Within PBEsol, Sc3NbAs4 (space group P63/mmc) is found to have an energy of formation of -1.20 eV/atom.
HfTi<sub>2</sub>N<sub>4</sub> (space group C2/c, no. 15) was studied in r2SCAN, where its energy of formation equals -1.70 eV/atom.
Within r2SCAN, PbPuO5 (space group C2/c, no. 15) is found to have an energy of formation of -1.72 eV/atom.
Within r2SCAN+rVV10, As<sub>2</sub>Se<sub>3</sub> (arsenic triselenide) (space group R-3m, no. 166) is found to have an energy of formation of -0.10 eV/atom. In experiments on As2Se3 (phase not stated), the formation enthalpy is -103 kJ/mol (single crystal, 298.15 K, uncertainty 21 kJ/mol, direct synthesis calorimetry).
Within r2SCAN, TlGaTe<sub>2</sub> (thallium gallium telluride) (space group I4/mcm, no. 140) (ISPIN = 1) is found to have an energy of formation of -0.04 eV/atom.
RhPdCuAl (space group F-43m, no. 216) was studied in vdW-DF-cx, where its energy of formation equals -0.60 eV/atom.
Within r2SCAN, U<sub>2</sub>PtSi<sub>2</sub> (space group C2/m, no. 12) is found to have an energy of formation of -0.64 eV/atom.
Ti<sub>2</sub>Co<sub>3</sub>Zn<sub>2</sub> (space group R-3m, no. 166) was studied in r2SCAN, where its energy of formation equals -0.18 eV/atom.
TiSn<sub>2</sub>As<sub>4</sub> (space group P-3m1, no. 164) was studied in r2SCAN+rVV10, where its energy of formation equals -0.17 eV/atom.
Zr6AuTe2 (space group P-62m, no. 189) was studied in r2SCAN, where its energy of formation equals -0.66 eV/atom.
La<sub>2</sub>Au<sub>8</sub>InAg (space group P-4m2, no. 115) (2/2 SL) was studied in PBEsol, where its energy of formation equals -0.48 eV/atom.
Within r2SCAN, WB<sub>6</sub> (space group R-3m, no. 166) is found to have an energy of formation of -0.09 eV/atom.
ScAg3GaBi3 (space group Cm) was studied in r2SCAN+rVV10, where its energy of formation equals -0.17 eV/atom.
Within r2SCAN, LaAlF6 (space group Fm-3m) is found to have an energy of formation of -4.10 eV/atom.
Within LDA, Pb<sub>2</sub>MgSn<sub>2</sub>S<sub>5</sub> (space group R-3m, no. 166) is found to have an energy of formation of -0.70 eV/atom.
C<sub>4</sub>H<sub>6</sub>Se<sub>4</sub> (space group P2<sub>1</sub>/c, no. 14) was studied in r2SCAN+D3(BJ) (remark: doubtful: the cell's symmetry or starting geometry may have kept it from a lower structure), where its energy of formation equals 0.12 eV/atom.
Zr<sub>2</sub>Ni<sub>2</sub>Ge (space group P4/mbm, no. 127) was studied in r2SCAN, where its energy of formation equals -0.57 eV/atom.
Within r2SCAN, ordered MnSe<sub>0.2</sub>Te<sub>0.8</sub> (space group I-4m2, no. 119) (FM state) is found to have an energy of formation of -0.61 eV/atom.
Within r2SCAN, MgRh<sub>2</sub>Ga<sub>2</sub> (space group P4/mbm, no. 127) is found to have an energy of formation of -0.68 eV/atom.
Within r2SCAN, Ca<sub>2</sub>Pd<sub>6</sub>As<sub>3</sub> (space group P-62m, no. 189) is found to have an energy of formation of -0.77 eV/atom.
C<sub>11</sub>H<sub>13</sub>BrN<sub>2</sub>O<sub>2</sub> (space group P2<sub>1</sub>, no. 4) was studied in r2SCAN+rVV10, where its energy of formation equals -0.26 eV/atom.
ordered Ba<sub>0.75</sub>Ca<sub>0.25</sub>S (space group P4/mmm, no. 123) was studied in PET-OMat-S (machine-learned potential), where its energy of formation equals -2.04 eV/atom.
Within rVV10, Hf<sub>3</sub>S<sub>3</sub>Se<sub>2</sub>Te (space group Cm, no. 8) is found to have an energy of formation of -1.39 eV/atom.
Al<sub>5</sub>AgS<sub>8</sub> (space group F-43m, no. 216) was studied in r2SCAN, where its energy of formation equals -1.15 eV/atom.
Rh<sub>2</sub>Si (space group Pnma, no. 62) was studied in HSE06+D3, where its energy of formation equals -1.01 eV/atom.
LaIr<sub>2</sub>Sb<sub>2</sub> (space group P4/nmm, no. 129) was studied in r2SCAN, where its energy of formation equals -0.75 eV/atom.
Within r2SCAN, TiFeAs (space group P-62m, no. 189) is found to have an energy of formation of -0.68 eV/atom.
Within r2SCAN, Sc3HfZn4 (space group P4/mmm) is found to have an energy of formation of -0.36 eV/atom.
Y2Ni6Rh6As8H (space group P1) (no spin) was studied in r2SCAN, where its energy of formation equals -0.57 eV/atom.
C<sub>3</sub>Br<sub>5</sub>AuClN (space group P2<sub>1</sub>/m, no. 11) was studied in PET-OMAD-S+D3(BJ) (machine-learned potential), where its energy of formation equals 0.08 eV/atom.
BaLaAg4 (space group Pmmm) was studied in r2SCAN, where its energy of formation equals -0.26 eV/atom.
MgAl3O (space group P3m1) (no spin) was studied in r2SCAN, where its energy of formation equals -1.08 eV/atom.